Computed values

We ran r2SCAN on a Bi10Te3(0001) slab (R-3m) and found that its surface energy is 0.10 J/m².
When LaY4Ag5 (P4/mmm) is calculated with r2SCAN, the plasma frequency is 4.51 eV, the rms Fermi velocity is 5.53 ×10⁵ m/s, the resistivity times mean free path is 13.8 ×10⁻¹⁶ Ω m², the lowest plasma frequency is 3.68 eV, the highest plasma frequency is 4.88 eV and the resistivity times mean free path along best axis is 11.8 ×10⁻¹⁶ Ω m².
We ran r2SCAN on K3ScGe2O7 (P63/mmc) and found that its field gradient Vzz (Sc) is -0.49 ×10²¹ V/m², its field gradient's asymmetry (Sc) is 0.00, its quadrupole coupling size (Sc) is 2.63 MHz, its highest NQR line (Sc) is 0.563 MHz, its field gradient Vzz (Ge) is 7.45 ×10²¹ V/m² and its field gradient's asymmetry (Ge) is 0.00.
We ran r2SCAN on wurtzite BP (P63mc) (at 300 K) and found that its cubic forces at classical thermal displacements percent of harmonic is 10, its four phonon percent of heat carrying phonons scattering is 2 and its tunnelling percent of conductivity is 0.00.
When KAl3Ge2O9 (P63/mmc) is calculated with r2SCAN, the electron density of states mass is 0.47 m_e, the effective density of conduction states at 300 K is 8e+18 per cm³, the distance to the next conduction band is 0.79 eV, the hole mass is 5.5 m_e, the hole density of states mass is 15 m_e and the effective density of valence states at 300 K is 1.5e+21 per cm³.
When CaCu2Al9 (I41/amd) is calculated with r2SCAN, the unscreened plasma energy of free electrons is 4.63 eV, the least unscreened plasma energy over polarisations is 3.92 eV, the lowest plasmon is 15.04 eV, the plasmonic quality −ε1/ε2 at 633 nm is 1.0, the sunlight absorbed by an opaque piece is 21 % and the daylight through a 10 nm film is 13 %.
When NbV2W9 (Immm) is calculated with r2SCAN, the volume is 15.6 Å³ per atom.
We ran r2SCAN on MgIn3Ga4 (C2/m) and found that its electrons per atom (filled shells, Ga 4p) is 2.0 and its band centre from the Fermi level (filled shells, Ga 4p) is -3.68 eV.